Computed values

Crystal & Symmetry & Functional & Result \\
\hline
triclinic ScPSe₂S₂ & P-1, triclinic & r2SCAN+rVV10 & lattice vibrational entropy at 50 K 21.0 J/(mol K); lattice vibrational entropy at 100 K 60.0 J/(mol K); lattice vibrational entropy at 200 K 128.4 J/(mol K); lattice vibrational entropy at 298 K 178.2 J/(mol K); lattice vibrational entropy at 600 K 275.4 J/(mol K); lattice vibrational entropy at 1000 K 350.4 J/(mol K) \\
monoclinic CoIrGeSi₃ & Cm, monoclinic & PBEsol+DMFT & Sommerfeld parameter γ 4.884 mJ/(mol K²) \\
tetragonal KAu₂O₄ & I4₁/a, tetragonal & r2SCAN & heat capacity at constant volume (50 K) 36.4 J/(mol K); heat capacity at constant volume (100 K) 72.8 J/(mol K); heat capacity at constant volume (200 K) 115.5 J/(mol K); heat capacity at constant volume (298 K) 139.3 J/(mol K); heat capacity at constant volume (600 K) 163.8 J/(mol K); heat capacity at constant volume (1000 K) 170.1 J/(mol K) \\
monoclinic RbEu₂F₈ & C2/m, monoclinic & r2SCAN & lattice vibrational entropy at 50 K 32 J/(mol K); lattice vibrational entropy at 100 K 99 J/(mol K); lattice vibrational entropy at 200 K 226 J/(mol K); lattice vibrational entropy at 298 K 319 J/(mol K); lattice vibrational entropy at 600 K 499 J/(mol K); lattice vibrational entropy at 1000 K 638 J/(mol K) \\